Calculated properties

Hg₃PbTe₄ [No. 38] was studied in vdW-DF, where its volume of the conventional unit cell equals 681.4 Å³ and its number of atoms in the cell equals 16.
Cu₂HfP₂ [No. 164] was studied in r²SCAN, where its unit-cell volume (5 atoms) equals 75.95 Å³.
InHf₂P [No. 194] was studied in r²SCAN, where its unit-cell volume equals 164.5 Å³, its number of atoms in the cell equals 8 and its volume per atom equals 20.56 Å³.
Within HSE, Ba₂N₂I [No. 15] is found to have a unit-cell volume (20 atoms) of 546.3 Å³.
gamma-In₂Se₃ was studied in r²SCAN, where its unit-cell volume equals 896.7 Å³ and its number of formula units Z equals 6.
PdFe [Pm-3m] was studied in GGA-PBE, where its conventional cell volume (Z = 1) equals 28.36 Å³ and its volume per atom equals 14.18 Å³.
Within rVV10, FeAsS₄ [No. 12] (remark: not the ground state) is found to have a unit-cell volume of 226.3 Å³, a number of atoms in the cell of 12 and a volume per atom of 18.86 Å³.
SeOF2 [P21] was studied in r2SCAN+rVV10, where its unit cell volume equals 216.6 Å³ and its number of formula units Z equals 4.
Within LDA, GaMn₃ [No. 221] is found to have a volume of the conventional unit cell of 44.22 Å³ and a number of formula units Z of 1.
Nb₂Sn₃CdO₉ [No. 8] was studied in r²SCAN, where its unit cell volume equals 464.7 Å³ and its number of atoms in the cell equals 30.
Zr₂CaO₅ [No. 63] was studied in HSE, where its volume of the conventional unit cell (Z = 4) equals 469.4 Å³.
Cr₂C₃O₉ [No. 165] was studied in r2SCAN+U+rVV10, where its unit cell volume equals 272.4 Å³ and its number of atoms in the cell equals 28.
Within HSE, ordered Cs₀.₅K₁.₅S [No. 122] is found to have a unit cell volume of 892.4 Å³, a number of atoms in the cell of 24 and a volume per atom of 37.18 Å³.
Ir3Te5Se [Cm] was studied in PET-OMat-S (machine-learned potential), where its cell volume (18 atoms) equals 430.1 Å³.
KIF4 [I4/mcm] was studied in GGA-PBE, where its conventional cell volume (Z = 4) equals 494.4 Å³.
Within r²SCAN, MnTl₂FCl₃ [No. 71] (remark: not the ground state) is found to have a conventional cell volume of 350.2 Å³ and a number of atoms in the cell of 14.
Within OFR2, tetragonal SiS₂ is found to have a unit cell volume of 259.7 Å³, a number of formula units Z of 4 and a volume per atom of 21.64 Å³.
Within HSE, InNiCu₂ [No. 123] is found to have a unit cell volume of 54.72 Å³ and a number of atoms in the cell of 4.
Within AM05, full-Heusler Co₂TiSi is found to have a cell volume V (16 atoms) of 182.2 Å³.
ordered Co₂Ge₀.₅Si₀.₅ [No. 187] was studied in GGA-PBE, where its unit cell volume equals 66.75 Å³, its number of atoms in the cell equals 6 and its volume per atom equals 11.12 Å³.
LiSeAsTe [No. 8] was studied in optPBE-vdW, where its unit cell volume equals 201.0 Å³ and its number of formula units Z equals 2.
Within GGA-PBEsol, Ag₂NaPS₄ [No. 121] is found to have a unit cell volume (16 atoms) of 346.4 Å³ and a volume per atom of 21.65 Å³.
Mo₆GeSi₂ [No. 189] was studied in TM, where its unit cell volume equals 132.6 Å³ and its number of formula units Z equals 1.
Within r²SCAN, Ga₂NiMg [No. 63] is found to have a unit cell volume (Z = 4) of 243.8 Å³ and a volume per atom of 15.24 Å³.
2H-MoSe₂ was studied in rev-vdW-DF2, where its cell volume equals 124.7 Å³ and its number of formula units Z equals 2.
CoNiAu2Sn4 [C2/m] was studied in GGA-PBEsol, where its volume of the unit cell (Z = 2) equals 305.1 Å³.
Within PET-OMAD-S (machine-learned potential), Ti₂Nb₃Si₃ [No. 193] is found to have a unit cell volume (Z = 2) of 245.8 Å³ and a volume per atom of 15.36 Å³.
Within MACE-MPA-0 (machine-learned potential), AlCoTi [No. 107] is found to have a unit cell volume (6 atoms) of 83.31 Å³.
Within SevenNet-0 (machine-learned potential), Hg₄ZnSe₂Te₃ [No. 12] is found to have a volume of the unit cell (20 atoms) of 534.3 Å³.
BaF₂ [No. 189] was studied in r²SCAN, where its unit cell volume (9 atoms) equals 159.8 Å³.
Within r²SCAN, Pb₃La₅ [No. 193] is found to have a unit-cell volume of 567.7 Å³ and a number of formula units Z of 2.
Within GFN1-xTB (tight binding), CuAg₉ [No. 12] is found to have a unit-cell volume (Z = 2) of 369.2 Å³.